dielectric-dependent PBE0 run on amorphous B₀.₆Al₀.₄O₁.₅/SiGe heterojunction (remark: a learned potential made the glass; this method failed its lab check) finished: calculated insulator gap = 8.820 eV